{"formula": "orthorhombic barium magnesium tetrafluoride (BaMgF₄)", "sg": "Cmc2₁", "case": "native fluorine interstitial", "xc": "r²SCAN with HSE06 band edges", "zero phonon line (electron capture at charge 0) [eV]": 6.80, "relaxation energy (electron capture at charge 0) [eV]": 2.67, "mean phonon energy (electron capture at charge 0) [meV]": 60, "classical barrier to nonradiative capture (electron capture at charge 0) [eV]": 1.60, "emission peak if radiative (electron capture at charge 0) [eV]": 4.13, "emission width at 300 K (electron capture at charge 0) [eV]": 1.04}
{"formula": "rhombohedral YOF", "sg": "R-3m", "case": "S on F's site", "xc": "r²SCAN with HSE06 band edges", "remark": "further charges may be stable", "zero phonon line (electron capture at charge 0) [eV]": 4.50, "relaxation energy (electron capture at charge 0) [eV]": 1.20, "mean phonon energy (electron capture at charge 0) [meV]": 52, "lower bound on the Huang Rhys factor (electron capture at charge 0)": 23.1, "classical barrier to nonradiative capture (electron capture at charge 0) [eV]": 2.28, "emission peak if radiative (electron capture at charge 0) [eV]": 3.30}
{"formula": "orthorhombic aluminum(III) oxide (Al₂O₃)", "sg": "Pbcn", "case": "nitrogen atom occupying an oxygen lattice site, on the 8d position, fractional coordinates 0.15, 0.39, 0.4", "xc": "r²SCAN with HSE06 band edges", "zero phonon line (electron capture at charge 0) [eV]": 4.53, "relaxation energy (electron capture at charge 0) [eV]": 1.67, "mean phonon energy (electron capture at charge 0) [meV]": 79, "lower bound on the Huang Rhys factor (electron capture at charge 0)": 21.2, "emission peak if radiative (electron capture at charge 0) [eV]": 2.87}
{"formula": "rhombohedral barium zirconium borate (BaZr(BO₃)₂)", "sg": "R-3", "case": "erbium atom occupying a barium lattice site", "xc": "r²SCAN with HSE06 band edges", "zero phonon line (hole capture at charge 0) [eV]": 4.74, "relaxation energy (hole capture at charge 0) [eV]": 1.20, "mean phonon energy (hole capture at charge 0) [meV]": 89, "lower bound on the Huang Rhys factor (hole capture at charge 0)": 13.5, "classical barrier to nonradiative capture (hole capture at charge 0) [eV]": 2.59, "emission peak if radiative (hole capture at charge 0) [eV]": 3.53}